Simulation summary

With r²SCAN+rVV10, we obtain for NiAs-type MgTe a formation energy per atom of -1.00 eV per atom. Experimentally, MgTe (wurtzite, P63mc) has a formation enthalpy of -209.3 kJ/mol (298 K).
With mBEEF, we obtain for Ti₄WCu₃ intermetallic (space group P4/mmm, tetragonal) (-4.5% biaxial strain in the (100) plane) a magnetic moment per atom of 0.35 Bohr magnetons per atom.